{"formula": "Al₄TeSeS₂", "sg": "No. 156", "xc": "r2SCAN+D3(BJ)", "conventional cell volume [Å³]": 197.2, "number of formula units Z": 1, "volume per atom [Å³]": 24.65}